Computed values

Calculations on holes in orthorhombic Br3GeRb in Pna2_1 with HSE06 with spin–orbit coupling yield a Seebeck coefficient at 900 K and a carrier concentration of 1e+18 cm⁻³ of 500 μV/K, a Seebeck coefficient at 900 K and a carrier concentration of 1e+19 cm⁻³ of 305 μV/K and a Seebeck coefficient at 900 K and a carrier concentration of 1e+20 cm⁻³ of 136 μV/K. With r²SCAN with spin–orbit coupling, we obtain for electrons in the conduction band of monoclinic ordered Mg0.5Zn0.5Se in Cm a Seebeck coefficient at 900 K and a carrier concentration of 1e+18 cm⁻³ of -419 μV/K, a Seebeck coefficient at 900 K and a carrier concentration of 1e+19 cm⁻³ of -228 μV/K and a Seebeck coefficient at 900 K and a carrier concentration of 1e+20 cm⁻³ of -82 μV/K. With r²SCAN with spin–orbit coupling, we obtain for holes in triclinic S3Sc2 in P-1 a Seebeck coefficient at 900 K and a carrier concentration of 1e+18 cm⁻³ of 679 μV/K, a Seebeck coefficient at 900 K and a carrier concentration of 1e+19 cm⁻³ of 481 μV/K, a Seebeck coefficient at 900 K and a carrier concentration of 1e+20 cm⁻³ of 288 μV/K and a Seebeck coefficient at 900 K and a carrier concentration of 1e+21 cm⁻³ of 123 μV/K. With HSE06 with spin–orbit coupling, we obtain for holes in monoclinic Cs2GeSe4 in C2/m a Seebeck coefficient at 900 K and a carrier concentration of 1e+18 cm⁻³ of 662 μV/K, a Seebeck coefficient at 900 K and a carrier concentration of 1e+19 cm⁻³ of 464 μV/K, a Seebeck coefficient at 900 K and a carrier concentration of 1e+20 cm⁻³ of 266 μV/K and a Seebeck coefficient at 900 K and a carrier concentration of 1e+21 cm⁻³ of 74 μV/K. With HSE06 with spin–orbit coupling, we obtain for holes in tetragonal Al3Fe in P4_2/mnm a Seebeck coefficient at 900 K and a carrier concentration of 1e+18 cm⁻³ of 250 μV/K, a Seebeck coefficient at 900 K and a carrier concentration of 1e+19 cm⁻³ of 378 μV/K, a Seebeck coefficient at 900 K and a carrier concentration of 1e+20 cm⁻³ of 232 μV/K and a Seebeck coefficient at 900 K and a carrier concentration of 1e+21 cm⁻³ of 88 μV/K. With r²SCAN with spin–orbit coupling, we obtain for electrons in the conduction band of stannite CuInS4Zn2 a Seebeck coefficient at 900 K and a carrier concentration of 1e+18 cm⁻³ of -417 μV/K, a Seebeck coefficient at 900 K and a carrier concentration of 1e+19 cm⁻³ of -227 μV/K and a Seebeck coefficient at 900 K and a carrier concentration of 1e+20 cm⁻³ of -85 μV/K. With HSE06 with spin–orbit coupling, we obtain for holes in SrPtGe in P213 a Seebeck coefficient at 900 K and a carrier concentration of 1e+18 cm⁻³ of 20 μV/K, a Seebeck coefficient at 900 K and a carrier concentration of 1e+19 cm⁻³ of 20 μV/K, a Seebeck coefficient at 900 K and a carrier concentration of 1e+20 cm⁻³ of 20 μV/K and a Seebeck coefficient at 900 K and a carrier concentration of 1e+21 cm⁻³ of 20 μV/K. Calculations on holes in tetragonal AsBSi2 in I-42d with r²SCAN with spin–orbit coupling (remark: The undoped crystal's own electrons and holes change the coefficient by 10 μV/K or more up to 10¹⁸ per cm³ at 300 K, up to 10¹⁹ at 600 K and up to 10²⁰ at 900 K, and the second set's often at heavier doping and lower temperature too. Those values hang on the gap, and on giving electrons and holes the same relaxation time. r2SCAN usually makes a gap too narrow. HSE06 gives these bands a gap of 0.58 eV) yield a Seebeck coefficient at 900 K and a carrier concentration of 1e+18 cm⁻³ of 5 μV/K, a Seebeck coefficient at 900 K and a carrier concentration of 1e+19 cm⁻³ of 67 μV/K, a Seebeck coefficient at 900 K and a carrier concentration of 1e+20 cm⁻³ of 236 μV/K and a Seebeck coefficient at 900 K and a carrier concentration of 1e+21 cm⁻³ of 111 μV/K. Calculations on holes in monoclinic C2H6Ag2N12 in C2/c with r²SCAN with spin–orbit coupling (remark: The undoped crystal's own electrons and holes change the coefficient by 10 μV/K or more up to 10¹⁸ per cm³ at 600 K and up to 10¹⁹ at 900 K, and the second set's often at heavier doping and lower temperature too. Those values hang on the gap, and on giving electrons and holes the same relaxation time. r2SCAN usually makes a gap too narrow. HSE06 gives these bands a gap of 1.70 eV) yield a Seebeck coefficient at 900 K and a carrier concentration of 1e+18 cm⁻³ of 437 μV/K, a Seebeck coefficient at 900 K and a carrier concentration of 1e+19 cm⁻³ of 445 μV/K, a Seebeck coefficient at 900 K and a carrier concentration of 1e+20 cm⁻³ of 303 μV/K and a Seebeck coefficient at 900 K and a carrier concentration of 1e+21 cm⁻³ of 129 μV/K. Calculations on holes in rhombohedral AlAsGaP in R3m with r²SCAN with spin–orbit coupling yield a Seebeck coefficient at 900 K and a carrier concentration of 1e+18 cm⁻³ of 678 μV/K, a Seebeck coefficient at 900 K and a carrier concentration of 1e+19 cm⁻³ of 480 μV/K, a Seebeck coefficient at 900 K and a carrier concentration of 1e+20 cm⁻³ of 289 μV/K and a Seebeck coefficient at 900 K and a carrier concentration of 1e+21 cm⁻³ of 128 μV/K. Calculations on holes in cubic CGaY3 in Pm-3m with r²SCAN with spin–orbit coupling (remark: The undoped crystal's own electrons and holes change the coefficient by 10 μV/K or more up to 10²⁰ per cm³ at 300 K, up to 10²⁰ at 600 K and up to 10²¹ at 900 K, and the second set's often at heavier doping and lower temperature too. Those values, of which some even have their sign reversed, hang on the overlap, and on giving electrons and holes the same relaxation time. r2SCAN can close a real gap. HSE06 gives these bands no gap) yield a Seebeck coefficient at 900 K and a carrier concentration of 1e+18 cm⁻³ of -16 μV/K, a Seebeck coefficient at 900 K and a carrier concentration of 1e+19 cm⁻³ of -14 μV/K, a Seebeck coefficient at 900 K and a carrier concentration of 1e+20 cm⁻³ of 6 μV/K and a Seebeck coefficient at 900 K and a carrier concentration of 1e+21 cm⁻³ of 109 μV/K. With r²SCAN with spin–orbit coupling, we obtain for holes in triclinic Bi2Br7Cs in P-1 (remark: The holes are so heavy that they may hop rather than move in bands, which the calculation assumes) a Seebeck coefficient at 900 K and a carrier concentration of 1e+18 cm⁻³ of 789 μV/K, a Seebeck coefficient at 900 K and a carrier concentration of 1e+19 cm⁻³ of 591 μV/K, a Seebeck coefficient at 900 K and a carrier concentration of 1e+20 cm⁻³ of 392 μV/K and a Seebeck coefficient at 900 K and a carrier concentration of 1e+21 cm⁻³ of 192 μV/K. Calculations on holes in AgCuHgSnS4 in I-4 with r²SCAN with spin–orbit coupling (remark: The undoped crystal's own electrons and holes change the coefficient by 10 μV/K or more up to 10¹⁹ per cm³ at 300 K, up to 10²⁰ at 600 K and up to 10²⁰ at 900 K, and the second set's often at heavier doping and lower temperature too. Those values, of which some even have their sign reversed, hang on the gap, and on giving electrons and holes the same relaxation time. r2SCAN usually makes a gap too narrow. HSE06 gives these bands a gap of 0.72 eV) yield a Seebeck coefficient at 900 K and a carrier concentration of 1e+18 cm⁻³ of -51 μV/K, a Seebeck coefficient at 900 K and a carrier concentration of 1e+19 cm⁻³ of -25 μV/K, a Seebeck coefficient at 900 K and a carrier concentration of 1e+20 cm⁻³ of 190 μV/K and a Seebeck coefficient at 900 K and a carrier concentration of 1e+21 cm⁻³ of 166 μV/K. Calculations on holes in monoclinic C3H4KN7O in P2_1 with r²SCAN with spin–orbit coupling (remark: The holes are so heavy that they may hop rather than move in bands, which the calculation assumes) yield a Seebeck coefficient at 900 K and a carrier concentration of 1e+18 cm⁻³ of 798 μV/K, a Seebeck coefficient at 900 K and a carrier concentration of 1e+19 cm⁻³ of 600 μV/K, a Seebeck coefficient at 900 K and a carrier concentration of 1e+20 cm⁻³ of 401 μV/K and a Seebeck coefficient at 900 K and a carrier concentration of 1e+21 cm⁻³ of 200 μV/K. Calculations on electrons in the conduction band of tetragonal BaNb4O12Sr in P4/mmm with HSE06 with spin–orbit coupling yield a Seebeck coefficient at 900 K and a carrier concentration of 1e+18 cm⁻³ of -709 μV/K, a Seebeck coefficient at 900 K and a carrier concentration of 1e+19 cm⁻³ of -511 μV/K, a Seebeck coefficient at 900 K and a carrier concentration of 1e+20 cm⁻³ of -316 μV/K and a Seebeck coefficient at 900 K and a carrier concentration of 1e+21 cm⁻³ of -137 μV/K. Calculations on electrons in the conduction band of stibioclaudetite (AsO3Sb) with HSE06 with spin–orbit coupling yield a Seebeck coefficient at 900 K and a carrier concentration of 1e+18 cm⁻³ of -711 μV/K, a Seebeck coefficient at 900 K and a carrier concentration of 1e+19 cm⁻³ of -513 μV/K, a Seebeck coefficient at 900 K and a carrier concentration of 1e+20 cm⁻³ of -318 μV/K and a Seebeck coefficient at 900 K and a carrier concentration of 1e+21 cm⁻³ of -139 μV/K. With HSE06 with spin–orbit coupling, we obtain for holes in monoclinic MgO8S2Zn in P2_1/c a Seebeck coefficient at 900 K and a carrier concentration of 1e+18 cm⁻³ of 845 μV/K, a Seebeck coefficient at 900 K and a carrier concentration of 1e+19 cm⁻³ of 647 μV/K, a Seebeck coefficient at 900 K and a carrier concentration of 1e+20 cm⁻³ of 448 μV/K and a Seebeck coefficient at 900 K and a carrier concentration of 1e+21 cm⁻³ of 250 μV/K. With r²SCAN with spin–orbit coupling, we obtain for electrons in the conduction band of monoclinic InSTe in P2_1/c (remark: The undoped crystal's own electrons and holes change the coefficient by 10 μV/K or more up to 10¹⁹ per cm³ at 300 K, up to 10²⁰ at 600 K and up to 10²⁰ at 900 K, and the second set's often at heavier doping and lower temperature too. Those values, of which some even have their sign reversed, hang on the gap, and on giving electrons and holes the same relaxation time. r2SCAN usually makes a gap too narrow. HSE06 gives these bands a gap of 0.46 eV) a Seebeck coefficient at 900 K and a carrier concentration of 1e+18 cm⁻³ of 19 μV/K, a Seebeck coefficient at 900 K and a carrier concentration of 1e+19 cm⁻³ of 4 μV/K and a Seebeck coefficient at 900 K and a carrier concentration of 1e+20 cm⁻³ of -98 μV/K. With HSE06 with spin–orbit coupling, we obtain for electrons in the conduction band of orthorhombic Ba2GaInO5 in Imma a Seebeck coefficient at 900 K and a carrier concentration of 1e+18 cm⁻³ of -477 μV/K, a Seebeck coefficient at 900 K and a carrier concentration of 1e+19 cm⁻³ of -282 μV/K and a Seebeck coefficient at 900 K and a carrier concentration of 1e+20 cm⁻³ of -113 μV/K. With r²SCAN with spin–orbit coupling, we obtain for holes in γ-InSe in R3m (remark: The undoped crystal's own electrons and holes change the coefficient by 10 μV/K or more up to 10¹⁸ per cm³ at 900 K, and the second set's often at heavier doping and lower temperature too. Those values hang on the gap, and on giving electrons and holes the same relaxation time. r2SCAN usually makes a gap too narrow. HSE06 gives these bands a gap of 1.13 eV) a Seebeck coefficient at 900 K and a carrier concentration of 1e+18 cm⁻³ of 523 μV/K, a Seebeck coefficient at 900 K and a carrier concentration of 1e+19 cm⁻³ of 372 μV/K, a Seebeck coefficient at 900 K and a carrier concentration of 1e+20 cm⁻³ of 187 μV/K and a Seebeck coefficient at 900 K and a carrier concentration of 1e+21 cm⁻³ of 59 μV/K. Calculations on holes in orthorhombic AsCaHO5Zn in P2_12_12_1 with r²SCAN with spin–orbit coupling yield a Seebeck coefficient at 900 K and a carrier concentration of 1e+18 cm⁻³ of 779 μV/K, a Seebeck coefficient at 900 K and a carrier concentration of 1e+19 cm⁻³ of 581 μV/K, a Seebeck coefficient at 900 K and a carrier concentration of 1e+20 cm⁻³ of 382 μV/K and a Seebeck coefficient at 900 K and a carrier concentration of 1e+21 cm⁻³ of 180 μV/K. Calculations on holes in tetragonal Ag2CuTe4V in P-42m with r²SCAN with spin–orbit coupling (remark: The undoped crystal's own electrons and holes change the coefficient by 10 μV/K or more up to 10¹⁸ per cm³ at 600 K and up to 10¹⁹ at 900 K, and the second set's often at heavier doping and lower temperature too. Those values hang on the gap, and on giving electrons and holes the same relaxation time. r2SCAN usually makes a gap too narrow) yield a Seebeck coefficient at 900 K and a carrier concentration of 1e+18 cm⁻³ of 288 μV/K, a Seebeck coefficient at 900 K and a carrier concentration of 1e+19 cm⁻³ of 322 μV/K, a Seebeck coefficient at 900 K and a carrier concentration of 1e+20 cm⁻³ of 256 μV/K and a Seebeck coefficient at 900 K and a carrier concentration of 1e+21 cm⁻³ of 104 μV/K. With HSE06 with spin–orbit coupling, we obtain for electrons in the conduction band of wurtzite BeS a Seebeck coefficient at 900 K and a carrier concentration of 1e+18 cm⁻³ of -618 μV/K, a Seebeck coefficient at 900 K and a carrier concentration of 1e+19 cm⁻³ of -421 μV/K, a Seebeck coefficient at 900 K and a carrier concentration of 1e+20 cm⁻³ of -242 μV/K and a Seebeck coefficient at 900 K and a carrier concentration of 1e+21 cm⁻³ of -150 μV/K. Calculations on holes in Ba3Al2P4 in Pnma with HSE06 with spin–orbit coupling yield a Seebeck coefficient at 900 K and a carrier concentration of 1e+18 cm⁻³ of 716 μV/K, a Seebeck coefficient at 900 K and a carrier concentration of 1e+19 cm⁻³ of 517 μV/K, a Seebeck coefficient at 900 K and a carrier concentration of 1e+20 cm⁻³ of 320 μV/K and a Seebeck coefficient at 900 K and a carrier concentration of 1e+21 cm⁻³ of 129 μV/K.